Calculated properties

Crystal & Space group & Case & Functional & Calculated band gap [eV] \\
\hline
BAl4AsSb4 & Imm2 & - & HSE06 & 0.5 \\
Pd3Sn2Te2 & P21/c & - & HSE06 & 0.0 \\
CGe13Si2 & P3m1 & +2% biaxial strain parallel to (0001), zero out-of-plane strain & PBEsol & 0.0 \\
LuHfN2 & P4/mmm & nonmagnetic calculation & r²SCAN & 0.0 \\